Crystal	Space group	Functional	Mean imaginary dielectric constant ε₂ due to interband transitions at wavelengths of 800 to 2500 nm
YIrB<sub>4</sub>	I4/mmm, #139	r²SCAN	16
Zr<sub>2</sub>TaRu<sub>5</sub>Si<sub>2</sub>	P4/mbm, #127	r²SCAN	15
Ti<sub>5</sub>WIr<sub>4</sub>	P4/mmm, #123	r²SCAN	39
5H-CaAlSi	P-6m2	r²SCAN	16
Pd2VAl	P4/mmm	r²SCAN	31
Sr2CuAgN	P4/mmm	r²SCAN	6.4
ScTi<sub>5</sub>	P-62m, #189	r²SCAN	38
Sc<sub>3</sub>FeZn<sub>2</sub>	P4/mmm, #123	r²SCAN	20
Nb<sub>3</sub>Se<sub>4</sub>	P6<sub>3</sub>/m, #176	r²SCAN	7.8
Sc<sub>2</sub>IrZn	P4/mmm, #123	r²SCAN	29
SrCuAu<sub>11</sub>	C2/m, #12	r²SCAN	42
Sc<sub>5</sub>Pt<sub>9</sub>Si<sub>7</sub>	P-6, #174	r²SCAN	19
Y<sub>4</sub>InTe<sub>3</sub>	Cmmm, #65	r2SCAN+rVV10	15
Rh<sub>2</sub>SbTe<sub>3</sub>	Pm, #6	r²SCAN	11
La<sub>2</sub>Rh<sub>3</sub>Ir<sub>2</sub>B<sub>4</sub>	Fmmm, #69	r²SCAN	26
Cs2Au3Sb4	Fmmm	r2SCAN+rVV10	7.0
Sc4AsTe2Se	P2/m	r²SCAN	11
Ac2PuN4	I4/mmm	r²SCAN	3.3
V4MoIr5	P4/mmm	r²SCAN	32
LuPt2Cu3	R3m	r²SCAN	47
Y<sub>2</sub>RuRhGe<sub>2</sub>	Pmc2<sub>1</sub>, #26	r²SCAN	29
Cu5Au4	I4/mmm	r²SCAN	18
HfPtAu	P4/mmm, #123	r²SCAN	9.1
MnPt4Cu4	I4/mmm	r²SCAN	35